First-principles data

orthorhombic diantimony triselenide (space group Pnma, #62), cobalt substituting for antimony (Co_Sb), Wyckoff position 4c at (0.36, 0.25, 0.96), growth conditions giving the defect its lowest formation energy | r²SCAN+rVV10 with HSE06 band edges | formation energy with the Fermi level at midgap 0.97 eV
orthorhombic PdIrZr₂ (space group Amm2, #38) | r²SCAN | mean imaginary part of the interband dielectric function from 800 to 2500 nm 38
Tl2PrSmS4 (space group P2/m) | r²SCAN+rVV10 | Tl 6s PDOS per atom integrated over occupied states 1.9 | barycentre of the filled part of the Tl 6s band referenced to the valence band edge Ev -4.48 eV | Tl 6p PDOS per atom integrated over occupied states 0.9 | Pr 5d PDOS per atom integrated over occupied states 1.8 | Sm 5d PDOS per atom integrated over occupied states 1.8 | S 3p PDOS per atom integrated over occupied states 4.7
orthorhombic Pt₂La₂Si (space group Immm, #71) | r²SCAN | average volume per atom 22 Å³/atom
monoclinic SnPb₂CdTe₄ (space group P2/m, #10) | HSE (remark: doubtful: it includes the strain energy of another functional's geometry) | E_f -0.4 eV atom⁻¹
Na2ReO3 (space group P63/mcm) | r²SCAN | one-dimensional rms displacement of Na atoms at 0 K 0.064 Å | one-dimensional rms displacement of Re atoms at 0 K 0.029 Å | one-dimensional rms displacement of O atoms at 0 K 0.060 Å
monoclinic V₂ZrSr₃O₉ (space group C2, #5) | r²SCAN+U and HSE06 (remark: signs depend on the cell's orientation) | e14 component of the piezoelectric stress tensor -1.60 C/m² | e16 component of the piezoelectric stress tensor -0.98 C/m² | e21 component of the piezoelectric stress tensor -0.84 C/m² | e22 component of the piezoelectric stress tensor -1.61 C/m² | e23 component of the piezoelectric stress tensor -0.83 C/m² | e25 component of the piezoelectric stress tensor -0.82 C/m²
tetragonal IrFeMn₆ (space group P4/mmm, #123) | r²SCAN | EFG tensor eigenvalue Vzz for Fe -7.43 ×10²¹ V/m² | EFG asymmetry (Fe) 0.09
orthorhombic In₄GaN₅ (space group Imm2, #44) | PET-OMat-S (machine-learned potential) | E_f 0.0 eV atom⁻¹
triclinic UH₁₂C₈O₆ (space group P-1, #2), p-type carriers | r²SCAN + spin-orbit coupling | thermopower S with 1e+18 carriers/cm³ at 900 K 778 μV/K | thermopower S with 1e+19 carriers/cm³ at 900 K 579 μV/K | thermopower S with 1e+20 carriers/cm³ at 900 K 380 μV/K | thermopower S with 1e+21 carriers/cm³ at 900 K 179 μV/K
cubic InAgLaMg (space group F-43m, #216) | r²SCAN | E_f -0.4 eV atom⁻¹
triclinic Ga₂ZnTe₂S₂ (space group P1, #1) | r²SCAN+rVV10 and r²SCAN (remark: signs depend on the cell's orientation) | e21 component of the piezoelectric stress tensor -0.01 C/m² | e22 component of the piezoelectric stress tensor 0.03 C/m² | e23 component of the piezoelectric stress tensor 0.01 C/m² | e24 component of the piezoelectric stress tensor -0.03 C/m² | e25 component of the piezoelectric stress tensor -0.07 C/m² | e26 component of the piezoelectric stress tensor 0.04 C/m²
orthorhombic Al₁₀Co₂La (space group Cmcm, #63) | r²SCAN | EFG tensor eigenvalue Vzz for La -0.61 ×10²¹ V/m² | EFG asymmetry (La) 0.46 | absolute value of the nuclear quadrupole coupling constant of lanthanum 3.03 MHz | highest La NQR frequency 0.634 MHz | EFG tensor eigenvalue Vzz for Co 0.88 ×10²¹ V/m² | EFG asymmetry (Co) 0.93
CaFe2Sb2(PO4)6 (space group R-3) | r²SCAN+U | vibrational contribution to the free energy at 50 K 93 meV per atom | vibrational contribution to the free energy at 100 K 92 meV per atom | vibrational contribution to the free energy at 200 K 84 meV per atom | vibrational contribution to the free energy at 298 K 71 meV per atom | vibrational contribution to the free energy at 600 K -1 meV per atom | vibrational contribution to the free energy at 1000 K -147 meV per atom
Ru2HfIn (space group Fm-3m) | r²SCAN | Ru 4d PDOS per atom integrated over occupied states 7.5 | band center ε_4d − EF of occupied Ru states -1.72 eV | Hf 5d PDOS per atom integrated over occupied states 2.8 | band center ε_5d − EF of occupied Hf states -2.27 eV | In 5s PDOS per atom integrated over occupied states 1.0 | band center ε_5s − EF of occupied In states -6.20 eV
CeRh (space group Cmcm) | r²SCAN | net magnetization 0.2 μB/atom
rhombohedral hafnium nitride iodide (space group R-3m, #166) | r²SCAN + spin-orbit coupling (remark: The undoped crystal's own electrons and holes change the coefficient by 10 μV/K or more up to 10¹⁸ per cm³ at 900 K, and the second set's often at heavier doping and lower temperature too. Those values hang on the gap, and on giving electrons and holes the same relaxation time. r2SCAN usually makes a gap too narrow. HSE06 gives these bands a gap of 1.32 eV) | intrinsic σ/τ along the a axis at 600 K 0.0036 ×10¹⁸ per Ω m s | intrinsic σ/τ along the a axis at 900 K 0.088 ×10¹⁸ per Ω m s | intrinsic σ/τ along c at 600 K 0.00031 ×10¹⁸ per Ω m s | intrinsic σ/τ along c at 900 K 0.0061 ×10¹⁸ per Ω m s
hexagonal Al₂RhSc₆ (space group P-62m, #189) | r²SCAN | lightness in the CIE L*a*b* color space 73 | redness (a*) 3 | CIELAB yellow-blue coordinate b* 5 | chroma (C*ab) 6
monoclinic GaNiLa₂O₆ (space group C2/m, #12), moments aligned ferromagnetically | r²SCAN | average volume per atom 12 Å³/atom
hexagonal SnAgLu (space group P6₃mc, #186) | GGA-PBEsol | average volume per atom 22 Å³/atom
tetragonal Cu₂Pd₉Te (space group P4/mmm, #123) | r²SCAN | first-neighbor distance r(Pd–Cu) 2.69 Å | shortest Pd–Pd distance 2.70 Å | first-neighbor distance r(Pd–Te) 2.79 Å
tetragonal Ag₂La₂O₂TeSe (space group P4mm, #99), p-type carriers | HSE06 + spin-orbit coupling | peak relaxation-time-normalized power factor at 300 K with S at least 100 μV K⁻¹ in absolute value 3.9 ×10¹⁰ W/(m K² s) | peak relaxation-time-normalized power factor at 600 K with S at least 100 μV K⁻¹ in absolute value 21 ×10¹⁰ W/(m K² s)
tetragonal Cu₂Mg₂Sr (space group I4/mmm, #139) | optB88-vdW | N(E) within ~0.2 eV of EF 0.564 states/eV per atom
tetragonal Zn₃Ag₄CaSr₂ (space group P-4m2, #115) | r²SCAN | ε2 at 0.5 eV excluding the intraband (Drude) term 108 | ε2 at 0.75 eV excluding the intraband (Drude) term 52 | ε2 at 1 eV excluding the intraband (Drude) term 38 | ε2 at 1.25 eV excluding the intraband (Drude) term 26 | ε2 at 1.5 eV excluding the intraband (Drude) term 17 | ε2 at 2 eV excluding the intraband (Drude) term 9.4
rhombohedral WTiC₂ (space group R-3m, #166) | r²SCAN | calculated VBM–CBM gap 0.0 eV
orthorhombic Mn₃FeB₂ (space group Fmm2, #42), +2% equibiaxial strain in (001), other strain components zero | r²SCAN | lowest zone-center optical phonon frequency (negative if imaginary) 234.7 cm-1
monoclinic Mo₂ScBi₃O₁₂ (space group C2/c, #15) | r²SCAN | conduction-band density-of-states effective mass 6.3 m_0 | effective density of states for electrons at T = 300 K 4e+20 cm⁻³ | CB1–CB2 separation 0.00 eV | effective hole mass 2.3 m_0 | effective hole mass for density of states calculations 3.5 m_0 | hole effective density of states (Nv) at 300 K 1.7e+20 cm⁻³
tetragonal AgRhBaGe (space group P4/nmm, #129) | r²SCAN | bulk modulus B0 54 GPa
monoclinic AlMn₃Sc₂ (space group C2, #5) | r²SCAN (remark: metallic, and in good metals electrons carry most of the heat) | Pugh's ductility index (B/G) 1.21 | speed of sound (longitudinal) 5.81 km/s | transverse sound velocity 3.64 km/s | average acoustic velocity 4.01 km/s | characteristic Debye temperature Θ 459 K | minimum lattice thermal conductivity 1.1 W/m-K
triclinic SrH₄P₂O₆ (space group P-1, #2) | r²SCAN+rVV10 | effective hole mass for density of states calculations 12 m_0 | hole effective density of states (Nv) at 300 K 1.1e+21 cm⁻³ | valence-band separation Ev1 − Ev2 0.00 eV
monoclinic phosphoric anhydride (space group C2/c, #15) | an optimally tuned hybrid | calculated VBM–CBM gap 8.6 eV [experiment: P2O5 (amorphous): optical gap = 8.6 eV (UV absorption edge)]
tetragonal scheelite BiVO4 (space group I41/a) | r²SCAN | high-frequency relative permittivity 6.46 | ionic dielectric constant ε_ion 68.2 | refraction index 2.54 | birefringence Δn 0.202 | sub-bandgap reflectance 0.190 | αe 11.7 Å³ per formula unit [experiment: BiVO4 (phase not stated): refractive index = 2.45 (single crystal, at 670 nm, mean refractive index)]